Crystal & Symmetry & Functional & Result \\
\hline
gadolinium oxide (Gd$_{2}$O$_{3}$) & R$\bar{3}$c & DFT (r2SCAN) & square root of the per-axis mean-square displacement (MSD) of Gd at 298 K 0.069 Å; square root of the per-axis mean-square displacement (MSD) of O at 298 K 0.084 Å \\
SrLaWReN$_{6}$ & R3 & DFT (r2SCAN) & calculated direct gap E$_{g}$^dir 1.22 eV \\